With DFT-r2SCAN, we obtain for the Y-Co-Al compound Y$_{2}$CoAl$_{3}$ (P6$_{3}$/mmc) a resistivity times mean free path along worst axis of 39.9 ×10⁻¹⁶ Ω m².
Calculations on orthorhombic iridium zinc boride (Ir2ZnB) (Cmcm, #63) with DFT-r2SCAN yield a resistivity times mean free path along worst axis of 17.9 ×10⁻¹⁶ Ω m².
Calculations on the Sr-Mg-In compound Sr$_{2}$MgIn$_{3}$ (Fmmm) with DFT-r2SCAN yield a resistivity times mean free path along worst axis of 47.5 ×10⁻¹⁶ Ω m².
Calculations on the Ti-Rh-Pd compound Ti$_{2}$RhPd$_{2}$ (Cmcm) with DFT-r2SCAN yield a resistivity times mean free path along worst axis of 32.2 ×10⁻¹⁶ Ω m².